crystal, space group, system, theory, result
Hf2ZrSeTe5, P3m1, -, rVV10, lowest zone-centre optic mode frequency (negative when imaginary) 18.01 cm-1
MoTaS3Te, "P3m1, #156", "biaxial ε∥ = +1%, (0001) plane", r2SCAN+D3(BJ), lowest zone-centre optic mode frequency (negative when imaginary) 24.98 cm-1
ScZn2LiSe4, "I-42m, #121", -, vdW-DF2, lowest zone-centre optic mode frequency (negative when imaginary) 67.74 cm-1
AgTiZr, "P4/nmm, #129", -, MACE-MPA-0 (machine-learned potential), lowest zone-centre optic mode frequency (negative when imaginary) 67.36 cm-1
NbK2FrO4, "I-42m, #121", -, PET-MAD-S 1.6 (machine-learned potential), lowest zone-centre optic mode frequency (negative when imaginary) 56.74 cm-1
TlPdMg4, "I422, #97", -, GGA-PBEsol, lowest zone-centre optic mode frequency (negative when imaginary) 69.47 cm-1
CdSnGeZnO4, "Pm, #6", -, r2SCAN+D3(BJ), lowest zone-centre optic mode frequency (negative when imaginary) 59.40 cm-1
TiSi3C4, "Amm2, #38", -, PET-OMat-S (machine-learned potential), lowest zone-centre optic mode frequency (negative when imaginary) 184.6 cm-1; lattice thermal conductivity (κxx + κyy + κzz)/3 at 300 K 105.2 W/m-K; directionally averaged lattice thermal conductivity at 300 K without isotope scattering 115.4 W/m-K
Cu2InGaTe2Se2, P1, -, GGA-PBEsol, lowest zone-centre optic mode frequency (negative when imaginary) 55.19 cm-1
ZrSc2CdO, "P4/mmm, #123", -, GGA-PBEsol, lowest zone-centre optic mode frequency (negative when imaginary) 129.7 cm-1; basal-plane resistivity due to electron-phonon scattering at 300 K 26.00 μΩ·cm; c-axis electron-phonon resistivity at 300 K 21.04 μΩ·cm; electron-phonon coupling constant λ 0.265; average distance an electron travels between collisions at 300 K 7.177 nm
Si5C, "P3m1, #156", "biaxial ε∥ = -1.6%, (0001) plane", MACE-MPA-0 (machine-learned potential), lowest zone-centre optic mode frequency (negative when imaginary) 94.95 cm-1
Sn3Mo2Si, "Fmm2, #42", -, GGA-PBEsol, lowest zone-centre optic mode frequency (negative when imaginary) 110.1 cm-1